Computed values

r2SCAN with HSE06 band edges gives a vacancy on the F sublattice (V_{F}) in scheelite-type SrZnF4 (remark: further charges may be stable) a zero phonon line (hole capture at charge -1) of 5.93 eV, a relaxation energy (hole capture at charge -1) of 2.45 eV, a mean phonon energy (hole capture at charge -1) of 31 meV, a lower bound on the Huang Rhys factor (hole capture at charge -1) of 79.0, a classical barrier to nonradiative capture (hole capture at charge -1) of 1.24 eV and an emission peak if radiative (hole capture at charge -1) of 3.48 eV. DFT-HSE06 predicts that a B substitutional on Y (B_{Y}) in cubic Y2O3 (Wyckoff site 8a, x = 0, y = 0, z = 0) has a zero phonon line (electron capture at charge +1) of 4.65 eV, a relaxation energy (electron capture at charge +1) of 1.31 eV, a mean phonon energy (electron capture at charge +1) of 47 meV, a lower bound on the Huang Rhys factor (electron capture at charge +1) of 27.9, a classical barrier to nonradiative capture (electron capture at charge +1) of 2.11 eV and an emission peak if radiative (electron capture at charge +1) of 3.33 eV. r2SCAN with HSE06 band edges predicts that Ca vacancy in Ca4SiN4 in P21/c (site 4e at 0.35 0.65 0.23) has a zero phonon line (electron capture at charge -1) of 1.28 eV, a relaxation energy (electron capture at charge -1) of 0.70 eV, a mean phonon energy (electron capture at charge -1) of 64 meV, a lower bound on the Huang Rhys factor (electron capture at charge -1) of 11.0, a classical barrier to nonradiative capture (electron capture at charge -1) of 0.12 eV and an emission peak if radiative (electron capture at charge -1) of 0.58 eV. r2SCAN+rVV10 with HSE06 band edges predicts that an O substitutional on I (O_{I}) in PbIBr in Pnma (remark: further charges may be stable) has a zero phonon line (electron capture at charge 0) of 2.53 eV, a relaxation energy (electron capture at charge 0) of 0.87 eV, a mean phonon energy (electron capture at charge 0) of 24 meV, a lower bound on the Huang Rhys factor (electron capture at charge 0) of 36.5, a classical barrier to nonradiative capture (electron capture at charge 0) of 0.79 eV and an emission peak if radiative (electron capture at charge 0) of 1.66 eV. r2SCAN with HSE06 band edges predicts that an As substitutional on S (As_{S}) in sodalite-type Mg4P6N12S has a zero phonon line (electron capture at charge 0) of 3.94 eV, a relaxation energy (electron capture at charge 0) of 0.71 eV, a mean phonon energy (electron capture at charge 0) of 56 meV, a lower bound on the Huang Rhys factor (electron capture at charge 0) of 12.6, a classical barrier to nonradiative capture (electron capture at charge 0) of 3.71 eV and an emission peak if radiative (electron capture at charge 0) of 3.24 eV. r2SCAN with HSE06 band edges gives a Nb substitutional on Hf (Nb_{Hf}) in Hf2ON2 in I4/mmm (remark: further charges may be stable) a zero phonon line (hole capture at charge 0) of 2.29 eV, a relaxation energy (hole capture at charge 0) of 0.56 eV, a mean phonon energy (hole capture at charge 0) of 83 meV, a lower bound on the Huang Rhys factor (hole capture at charge 0) of 6.7 and an emission peak if radiative (hole capture at charge 0) of 1.73 eV. r2SCAN+rVV10 with HSE06 band edges predicts that Cl on S's site in Hf2TeS6 in C2/m (site 4i at 0.49 0 0.74) has a zero phonon line (hole capture at charge -1) of 1.21 eV, a relaxation energy (hole capture at charge -1) of 0.68 eV, a mean phonon energy (hole capture at charge -1) of 19 meV, a lower bound on the Huang Rhys factor (hole capture at charge -1) of 35.4, a classical barrier to nonradiative capture (hole capture at charge -1) of 0.11 eV and an emission peak if radiative (hole capture at charge -1) of 0.54 eV. r2SCAN+rVV10 with HSE06 band edges predicts that an As substitutional on S (As_{S}) in HfP2S6 in Fdd2 (Wyck. 16b, frac. coords. 0.01 0.23 0.17) has a zero phonon line (hole capture at charge -1) of 1.77 eV, a relaxation energy (hole capture at charge -1) of 0.48 eV, a mean phonon energy (hole capture at charge -1) of 40 meV, a lower bound on the Huang Rhys factor (hole capture at charge -1) of 11.9, a classical barrier to nonradiative capture (hole capture at charge -1) of 0.87 eV and an emission peak if radiative (hole capture at charge -1) of 1.29 eV. r2SCAN with HSE06 band edges predicts that a vacancy on the Pb sublattice (V_{Pb}) in laurionite-type Pb(OH)I has a zero phonon line (electron capture at charge -1) of 2.86 eV, a relaxation energy (electron capture at charge -1) of 1.01 eV, a mean phonon energy (electron capture at charge -1) of 26 meV, a lower bound on the Huang Rhys factor (electron capture at charge -1) of 39.4, a classical barrier to nonradiative capture (electron capture at charge -1) of 0.84 eV and an emission peak if radiative (electron capture at charge -1) of 1.84 eV. r2SCAN with HSE06 band edges predicts that a Cl substitutional on O (Cl_{O}) in triclinic Mg2B2O5 (Wyck. 2i, x/a = 0.27, y/b = 0.72, z/c = 0.51) has a zero phonon line (hole capture at charge -1) of 4.31 eV, a relaxation energy (hole capture at charge -1) of 2.41 eV, a mean phonon energy (hole capture at charge -1) of 90 meV, a lower bound on the Huang Rhys factor (hole capture at charge -1) of 26.7, a classical barrier to nonradiative capture (hole capture at charge -1) of 0.38 eV and an emission peak if radiative (hole capture at charge -1) of 1.91 eV. DFT-HSE06 predicts that a W substitutional on Si (W_{Si}) in sinoite (Si2ON2) has a zero phonon line (electron capture at charge +1) of 3.68 eV, a relaxation energy (electron capture at charge +1) of 0.92 eV, a mean phonon energy (electron capture at charge +1) of 110 meV, a lower bound on the Huang Rhys factor (electron capture at charge +1) of 8.3, a classical barrier to nonradiative capture (electron capture at charge +1) of 2.08 eV and an emission peak if radiative (electron capture at charge +1) of 2.76 eV. r2SCAN with HSE06 band edges gives Na on Cs's site in Cs2I4O11 in P21/c (site 4e at 0.12 0.25 0.06) a zero phonon line (hole capture at charge -2) of 2.60 eV, a relaxation energy (hole capture at charge -2) of 1.13 eV, a mean phonon energy (hole capture at charge -2) of 40 meV, a classical barrier to nonradiative capture (hole capture at charge -2) of 0.48 eV, an emission peak if radiative (hole capture at charge -2) of 1.47 eV and an emission width at 300 K (hole capture at charge -2) of 0.62 eV.